C1 Nb2 Ta1 [Cmmm] | PBEsol+DMFT | largest long-lived d-shell local moment in the paramagnetic state 0.000 μB | maximum short-time (τ = 0) d-shell moment 1.687 μB | quasiparticle mass enhancement factor m*/mb 1.051
Ru2C [Pnnm], on the lattice of Co2C | PBEsol+DMFT | largest long-lived d-shell local moment in the paramagnetic state 0.108 μB | maximum short-time (τ = 0) d-shell moment 1.539 μB | quasiparticle mass enhancement factor m*/mb 1.148